zinc-blende SiGe by DFT-PBEsol => unit cell volume (8 atoms) 170.1 Å³
tetragonal Ca3YO4 (space group I4/mmm) by DFT-PBEsol => volume of the unit cell (16 atoms) 214.7 Å³, volume per atom 13.42 Å³
cubic perovskite lead metastannate by DFT-PBEsol => unit cell volume (Z = 1) 67.68 Å³
hexagonal LaZn5 (space group P6/mmm) by DFT (r2SCAN) => volume of the unit cell 107.1 Å³, number of atoms in the cell 6
tetragonal WTiO4 (space group I-4m2) by DFT (LDA) => conventional cell volume (12 atoms) 125.8 Å³
orthorhombic Al8P3As5 (space group Amm2) by GFN1-xTB (tight binding) => unit-cell volume (32 atoms) 688.2 Å³, volume per atom 21.51 Å³
Zn2STe (space group R3m) by PET-OMAD-S+D3(BJ) (machine-learned potential) => cell volume V (hexagonal axes) 272.3 Å³, number of atoms in the cell 12
CdZnGe2Sb4 (space group I-4) by DFT (r2SCAN) => cell volume V 480.1 Å³, number of formula units Z 2
trigonal WMoSe4 (space group P-3m1) by PBE+D3(BJ) => unit cell volume 237.6 Å³, number of formula units Z 2
tetragonal La5Si3 (space group I4/mcm) by BLYP => conventional cell volume 955.5 Å³, number of atoms in the cell 32
tetragonal NbVZn6 (space group P4/mmm) by SevenNet-0 (machine-learned potential) => volume of the unit cell 118.9 Å³, number of formula units Z 1
rhombohedral BaSrTl2I6 (space group R3) by PET-MAD-S 1.6+D3(BJ) (machine-learned potential) => cell volume V (hexagonal axes) 1465 Å³, number of formula units Z 3
LiFePdF6 (space group P312) by r2SCAN+U => unit cell volume (9 atoms) 107.3 Å³
TiMoSiGe (space group Pmm2) by DFT (LDA) => cell volume V (8 atoms) 117.9 Å³
orthorhombic VIr (space group Cmcm) by hybrid DFT (HSE06) => unit cell volume (Z = 8) 215.8 Å³
cubic praseodymium arsenide (space group Fm-3m) by DFT-PBE => unit cell volume (Z = 4) 225.8 Å³
tetragonal La4Zn3Sb8 (space group I-42m) by r2SCAN+rVV10 => cell volume V 818.7 Å³, number of atoms in the cell 30
Pd3Bi2AlCl2 (space group I-4m2) by PBE+D3(BJ) => volume of the conventional unit cell 348.5 Å³, number of atoms in the cell 16
orthorhombic TaWN2 (space group Pmm2) by vdW-DF2 => volume of the conventional unit cell 45.20 Å³, number of atoms in the cell 4
tetragonal Mo4WRu3 (space group I4/mmm) by DFT-PBEsol => unit cell volume 236.7 Å³, number of formula units Z 2
tetragonal Li2RaBaH6 (space group P4/mmm) by DFT (r2SCAN) => unit cell volume 133.6 Å³, number of atoms in the cell 10
Ba5Sr3Ca2Zn2 (space group Imm2) by r2SCAN+SOC => unit cell volume 1160 Å³, number of atoms in the cell 24, volume per atom 48.34 Å³
monoclinic In4TeSeS2 (space group Cm) by DFT (LDA) => cell volume 450.2 Å³, number of formula units Z 2
monoclinic TaNb4Te3S (space group Cm) by r2SCAN+rVV10 => unit-cell volume 366.1 Å³, number of formula units Z 2
Ba2V(BO3)2 (space group C2/m) by r2SCAN+U => volume of the conventional unit cell 280.7 Å³, number of formula units Z 2, volume per atom 12.76 Å³
Li2SnGeS4 (space group Cm) by DFT (LDA) => unit cell volume 312.2 Å³, number of atoms in the cell 16, volume per atom 19.51 Å³
tetragonal CsRb2KS2 (space group P-4m2) by SevenNet-l3i5+D3(BJ) (machine-learned potential) => volume of the unit cell (6 atoms) 232.6 Å³, volume per atom 38.77 Å³
TiNb2 (space group P4/nmm) by DFT-PBE => volume of the conventional unit cell (Z = 2) 106.9 Å³, volume per atom 17.81 Å³
rhombohedral Al4NAs2P (space group R3m) by HSE12s => conventional cell volume (hexagonal axes, 24 atoms) 451.4 Å³, volume per atom 18.81 Å³
monoclinic SrCd2PbTeSe3 (space group Pm) by DFT (LDA) => volume of the unit cell (Z = 1) 239.5 Å³, volume per atom 29.94 Å³
tetragonal Sr5CaMg2Ag4 (space group I4/mmm) by SevenNet-l3i5 (machine-learned potential) => unit cell volume 775.5 Å³, number of formula units Z 2
orthorhombic silica (space group Pna2_1) by DFT-PBE => volume of the conventional unit cell (Z = 4) 185.5 Å³, volume per atom 15.46 Å³